Sr2MnSnCl8 [#10] was studied in r2SCAN+U+rVV10, where its mean Mn spin magnetic moment including the spin polarization it induces equals 5 μB.
RbMnSb [#129] was studied in r2SCAN, where its mean Mn spin magnetic moment including the spin polarization it induces equals 4.73 μB.
Within r2SCAN, Sr2GdOsO6 [P21/c] is found to have a mean Gd spin magnetic moment including the spin polarization it induces of 6.97 μB and a mean Os spin magnetic moment including the spin polarization it induces of 2.87 μB.
Sr2Ag2RuO6 [#12] was studied in r2SCAN, where its mean Ru spin magnetic moment including the spin polarization it induces equals 1.99 μB.
Within r2SCAN, BaSr2RuO5 [#71] is found to have a mean Ru spin magnetic moment including the spin polarization it induces of 1.97 μB.